Computed values

Task: estimate the r²SCAN+rVV10 result for CsAuAmSe3 (Cmcm).
Answer: states at Fermi level with spin-orbit coupling 0.41 per eV per atom

Task: estimate the r²SCAN with HSE06 band edges result for N in an interstitial position (N_i) in 3C-silicon carbide.
Answer: unpaired electrons (charge +2) 1, unpaired electrons (charge 0) 1 and unpaired electrons (charge -1) 0.00